## V2WS6 in C2/m
r²SCAN+rVV10 results
DOS at EF: 0.23 per eV per atom

## TiPd12In3 in P4/mmm
r2SCAN results
DOS at EF: 0.60 per eV per atom

## La12Ni6Al in Im-3
r2SCAN results
DOS at EF: 0.95 per eV per atom

## CrPd4Pt in Pmmm
r2SCAN results
DOS at EF: 1.45 per eV per atom

## InNbS2 in P6_3/mmc
r2SCAN results
DOS at EF: 0.38 per eV per atom

## BiMn7O12 in C2/m
r²SCAN+U results
DOS at EF: 0.13 per eV per atom

## Ti2NiIr9 in P4/mmm
r2SCAN results
DOS at EF: 0.89 per eV per atom

## Ti4IrZn in C2/m
r2SCAN results
DOS at EF: 0.72 per eV per atom

## Sc8Ge3AsTe4 in R-3m
r2SCAN results
DOS at EF: 0.20 per eV per atom

## Rh2AgSn4 in R-3m
r2SCAN results
DOS at EF: 0.38 per eV per atom

## Hf2TcRu in Fm-3m
r2SCAN results
DOS at EF: 0.54 per eV per atom

## YNi2RuB in P4/mmm
r2SCAN results
DOS at EF: 0.16 per eV per atom

## Li3Mg2PdO6 in C2/m
r2SCAN results
DOS at EF: 0.33 per eV per atom

## YFe2Ga2B in P4/mmm
r2SCAN results
DOS at EF: 0.39 per eV per atom

## AgTe in C2/m
r²SCAN+rVV10 results
DOS at EF: 0.41 per eV per atom

## Zr10IrSb5 in I422
r2SCAN results
DOS at EF: 0.70 per eV per atom

## Pd3Pt4In in I4/mmm
r2SCAN results
DOS at EF: 1.16 per eV per atom

## V2MnPd6 in C2/m
r2SCAN results
DOS at EF: 0.90 per eV per atom

## ZrVAg in P4/nmm
r2SCAN results
DOS at EF: 0.85 per eV per atom

## BaYPt2Ga2 in P-3m1
r2SCAN results
DOS at EF: 0.56 per eV per atom

## La2YP3 in P-3m1
r²SCAN+rVV10 results
DOS at EF: 0.042 per eV per atom

## Sr2Ir2In in Immm
r2SCAN results
DOS at EF: 0.37 per eV per atom

## MgIr7 in Fm-3m
r2SCAN results
DOS at EF: 0.73 per eV per atom

## ScPd5Ge in P4/mmm
r2SCAN results
DOS at EF: 0.17 per eV per atom

## SrMnRuGe2 in I-4m2
r2SCAN results
DOS at EF: 0.39 per eV per atom

## Ba2Zn5Ge in Cmcm
r2SCAN results
DOS at EF: 0.57 per eV per atom

## La3Au5Zn6 in Immm
r2SCAN results
DOS at EF: 0.46 per eV per atom

## Ba3ScIr2O9 in P-3m1
r2SCAN results
DOS at EF: 0.22 per eV per atom

## La6Zn5Ga in Cmmm
r2SCAN results
DOS at EF: 1.05 per eV per atom

## Hf6Fe5Ni in Immm
r2SCAN results
DOS at EF: 0.41 per eV per atom

## Ca3Pt2Ge4 in C2/m
r2SCAN results
DOS at EF: 0.38 per eV per atom

## LaCu2Zn4 in I4/mmm
r2SCAN results
DOS at EF: 0.31 per eV per atom